Compound; Space group; Theory; Mean ε2 over 800–2500 nm (interband only, no Drude term)
trigonal Ti4Au2CN; P-3m1; r²SCAN; 48